## SrGe2F6 in #15
DFT-r2SCAN results
number of 4s electrons per germanium atom in filled states: 1.6
mean energy of the filled germanium 4s states measured from the valence band edge: -3.69 eV
number of 4p electrons per germanium atom in filled states: 1.0
mean energy of the filled germanium 4p states measured from the valence band edge: -3.15 eV
number of 2p electrons per fluorine atom in filled states: 5.6
mean energy of the filled fluorine 2p states measured from the valence band edge: -3.88 eV

## CaBi2NpO8 in #65
DFT-r2SCAN results
number of 5f electrons per neptunium atom in filled states: 3.6
band center ε_5f − E_F of occupied Np states: -2.32 eV
number of 2p electrons per oxygen atom in filled states: 4.8
band center ε_2p − E_F of occupied O states: -3.28 eV

## KBa2Ga2F11 in #139
DFT-r2SCAN results
number of 4p electrons per gallium atom in filled states: 0.5
mean energy of the filled gallium 4p states measured from the valence band edge: -2.57 eV
number of 2p electrons per fluorine atom in filled states: 5.7
mean energy of the filled fluorine 2p states measured from the valence band edge: -1.02 eV

## CrRhIr3 in #8
DFT-r2SCAN results
number of 3d electrons per chromium atom in filled states: 4.9
band center ε_3d − E_F of occupied Cr states: -2.27 eV
number of 4d electrons per rhodium atom in filled states: 8.2
band center ε_4d − E_F of occupied Rh states: -3.36 eV
number of 5d electrons per iridium atom in filled states: 7.8
band center ε_5d − E_F of occupied Ir states: -3.68 eV

## LaAuIn2 in #139
DFT-r2SCAN results
number of 5d electrons per lanthanum atom in filled states: 2.4
band center ε_5d − E_F of occupied La states: -2.47 eV
number of 4f electrons per lanthanum atom in filled states: 0.2
band center ε_4f − E_F of occupied La states: -1.99 eV
number of 5d electrons per gold atom in filled states: 9.6
band center ε_5d − E_F of occupied Au states: -4.68 eV

## Cs3Y3PuSe8 in #166
r2SCAN+rVV10 results
number of 4p electrons per selenium atom in filled states: 4.8
mean energy of the filled selenium 4p states measured from the valence band edge: -1.70 eV

## Ag2Zn in #189
DFT-r2SCAN results
number of 4d electrons per silver atom in filled states: 9.9
band center ε_4d − E_F of occupied Ag states: -5.08 eV
number of 3d electrons per zinc atom in filled states: 10
band center ε_3d − E_F of occupied Zn states: -7.69 eV

## Ba6PTe2I3 in C2/m
r2SCAN+rVV10 results
number of 5p electrons per barium atom in filled states: 6.0
band center ε_5p − E_F of occupied Ba states: -14.90 eV
number of 3p electrons per phosphorus atom in filled states: 5.0
band center ε_3p − E_F of occupied P states: -2.30 eV
number of 5s electrons per tellurium atom in filled states: 1.8
band center ε_5s − E_F of occupied Te states: -11.80 eV